crystal, symmetry, method, unit cell volume [Å³], number of formula units Z
Ga4Al2P3As3, No. 8, GFN1-xTB (tight binding), 542.0, 2